MgCu$_2$GeTe$_2$Se$_2$ [Fmm2, No. 42] by N12 => energy of mixing from MgCu2GeSe4 and MgCu2GeTe4 in the I-42m structure 17.71 meV/atom